First-principles data

GdScSi (I4/mmm), +4.5% biaxial strain in the (001) plane, other dimensions held by PBEsol -> mean nearest-neighbour (NN) spacing 2.963 Å, shortest bond length from Gd to its first coordination sphere 3.073 Å, longest Gd–neighbour distance in the first coordination sphere 3.181 Å
hexagonal Ta$_2$V$_3$Si (P6$_3$/mmc), Si–V antisite pair, charge: 0 by r²SCAN -> energy cost of swapping two nearby atoms 0.08 eV
orthorhombic AgGa$_4$Se$_7$ (Pmn2$_1$) by r2SCAN+rVV10 -> first-neighbor distance r(Ga–Se) 2.38 Å, first-neighbor distance r(Ag–Se) 2.56 Å
Mg2CoNiAs2 (Ibam) by r²SCAN -> density of electronic states at ε$_F$ 0.47 per eV per atom